compound	space group	theory	magnetic moment per atom [μB per atom]
sodium cerium copper chloride Na2CeCuCl8	P-1, No. 2	r2SCAN+rVV10	0.00
niobium zinc nitride Nb3ZnN	Cmcm, No. 63	r2SCAN	0.00
D022 VAl3	I4/mmm	HSE06	0.00
tantalum silicide Ta7Si	Pm-3, No. 200	r2SCAN	0.00
barium uranium copper arsenide BaUCuAs3	Cmcm, No. 63	r2SCAN+rVV10	0.00
zirconium tantalum carbide Zr2TaC2	C2/c, No. 15	r2SCAN	0.00
GdHCl2	P6_3/mmc, No. 194	r2SCAN+rVV10	0.00
Co-Pd compound Co2Pd	I4/mmm, No. 139	r2SCAN	1.40
Mn-Pt-Pd-Ni compound MnPtPdNi	P2/m, No. 10	WC	1.27
LaMgCoAl2	P4/mmm	r2SCAN	0.00
lithium indium zirconium sulfide LiInZr2S6	I4_1/amd, No. 141	r2SCAN+rVV10	0.00
Ta-Re-Au compound Ta6ReAu	Pm-3, No. 200	r2SCAN	0.00